First-principles data

When MgCdHF3 (No. 63) is calculated with DFT (PBE), the conventional cell volume is 312.3 Å³ and the number of formula units Z is 4. When RuNiSi2 (No. 4) is calculated with MACE-MPA-0 (machine-learned potential), the conventional cell volume is 97.38 Å³ and the number of formula units Z is 2. When InFe5S8 (C2/m) is calculated with DFT (PBEsol), the conventional cell volume (28 atoms) is 410.9 Å³. We ran PBE+D3 on CdSiN2 (R3m) and found that its conventional cell volume (hexagonal axes, 12 atoms) is 148.7 Å³. We ran DFT-LDA on Ba3ZrHf2O9 (P4/mmm) and found that its conventional cell volume is 211.1 Å³ and its number of formula units Z is 1. We ran r2SCAN+D3(BJ)-ATM on CdCl2 (cadmium dichloride) (No. 166) and found that its conventional cell volume (hexagonal axes, Z = 3) is 225.3 Å³. We ran PET-OMAD-S (machine-learned potential) on Ba2Sc2S5 (No. 46) and found that its conventional cell volume is 957.5 Å³, its number of atoms in the cell is 36 and its volume per atom is 26.60 Å³. When CaPS3 (No. 148) is calculated with PET-OMat-S+D3(BJ) (machine-learned potential), the conventional cell volume (hexagonal axes) is 682.1 Å³ and the number of atoms in the cell is 30. When AcMnTeO6 (No. 162) is calculated with r2SCAN meta-GGA (remark: not the ground state), the conventional cell volume (Z = 2) is 259.9 Å³. We ran r2SCAN meta-GGA on Heusler CuAuZn2 (Fm-3m) and found that its conventional cell volume (16 atoms) is 226.2 Å³. We ran mBEEF on ScPd5P (P4/mmm) and found that its conventional cell volume (Z = 1) is 106.1 Å³ and its volume per atom is 15.16 Å³. When GeNCl (No. 29) is calculated with rev-vdW-DF2, the conventional cell volume (12 atoms) is 238.8 Å³.